- cubic MnCoNiCd (#216): GGA-PBEsol unit cell volume 204.7 Å³, number of atoms in the cell 16, volume per atom 12.80 Å³
- orthorhombic Ca3SeC3 (#65): optB86b-vdW unit cell volume 290.7 Å³, number of atoms in the cell 14, volume per atom 20.77 Å³
- CdCl2-type nickelous chloride (#166): r2SCAN+rVV10 unit cell volume (hexagonal axes, 9 atoms) 176.6 Å³, volume per atom 19.62 Å³
- orthorhombic In2Ga2P3As (#38): GGA-PBE unit cell volume 388.2 Å³, number of formula units Z 2
- tetragonal Fe2PtAgNi4 (#123): LDA volume of the conventional unit cell 93.40 Å³, number of formula units Z 1, volume per atom 11.67 Å³
- orthorhombic chromium diantimonide (CrSb2) (#58): GGA-PBEsol conventional cell volume 131.4 Å³, number of atoms in the cell 6
- CaMg2Ag3 (P4/mmm): r²SCAN unit cell volume 122.0 Å³, number of formula units Z 1, volume per atom 20.33 Å³
- orthorhombic Ta4W4SiCN4 (#21): GGA-PBEsol volume of the conventional unit cell (28 atoms) 345.8 Å³
- MgHf3N4 (Pm-3m): LAK unit cell volume (8 atoms) 91.20 Å³
- trigonal HfZrCN (#156): GGA-PBEsol conventional cell volume (Z = 1) 48.29 Å³
- ZrV3C2N2 (Pmmm): PET-OMAD-S (machine-learned potential) conventional cell volume (Z = 1) 76.20 Å³, volume per atom 9.525 Å³
- rhombohedral Hg7S5Se2 (#160): GGA-PBEsol unit cell volume (hexagonal axes) 1105 Å³, number of formula units Z 3